| Crystal | Symmetry | Case | Theory | Remark | Result |
|---|---|---|---|---|---|
| WAlSe4 | Cmmm | - | DFT-PBEsol | - | DOS within ~0.2 eV of EF 0.701 states/eV per atom |
| trigonal In2Se (diindium selenide) | #164 | on the lattice of In2Te | WC | - | DOS within ~0.2 eV of EF 0.222 states/eV per atom |
| rhombohedral intermetallic Cu6Sn | #166 | - | DFT-HSE06 | - | DOS within ~0.2 eV of EF 0.225 states/eV per atom; G_Hill 28.39 GPa; VRH-averaged elastic modulus E 78.68 GPa; elastic stiffness c11 195.7 GPa; elastic stiffness c12 84.07 GPa; elastic stiffness c13 71.61 GPa |
| Ta4Ru | I4/m | (110) surface, 10.2 Å film | rev-vdW-DF2 | - | DOS within ~0.2 eV of EF 1.094 states/eV per atom |
| trigonal hafnium nickel phosphide (HfNi2P2) | #164 | - | WC | doubtful: the average over energy may be far from the value at the Fermi level itself, and can even change the other way | DOS within ~0.2 eV of EF 0.731 states/eV per atom |
| Ag2CuAlSe4 | I-4 | +3.6% uniaxial strain along [001] | DFT-HSE06 | - | DOS within ~0.2 eV of EF 0.610 states/eV per atom |
| CoPt2Cu | P4/mmm | (110) surface, 7.6 Å film | HLE17 | - | DOS within ~0.2 eV of EF 0.549 states/eV per atom; spin polarisation near the Fermi level -33.81 %; maximum local spin moment 2.168 μB |
| SiC | Cm | at 3 GPa | DFT-PBEsol | - | DOS within ~0.2 eV of EF 0.172 states/eV per atom |
| rhombohedral lanthanum tin telluride (La2SnTe) | #166 | - | DFT-HSE06 | - | DOS within ~0.2 eV of EF 0.173 states/eV per atom; average vF 4.623 10⁵ m/s |
| monoclinic yttrium vanadium copper telluride (YVCu2Te4) | #10 | - | DFT-r2SCAN | - | DOS within ~0.2 eV of EF 0.518 states/eV per atom; spin polarisation near the Fermi level 69.31 %; maximum local spin moment 2.510 μB |
| WAg3 | Pmmm | - | DFT-r2SCAN | - | DOS within ~0.2 eV of EF 0.486 states/eV per atom; average vF 4.638 10⁵ m/s; free-carrier plasma energy averaged over all directions 4.901 eV; (ρλ)_avg over directions 13.65 10⁻¹⁶ Ω m² |
| cubic francium niobium bromide (Fr2NbBr6) | #225 | (110) surface, 7.6 Å film | HISS | - | DOS within ~0.2 eV of EF 0.591 states/eV per atom |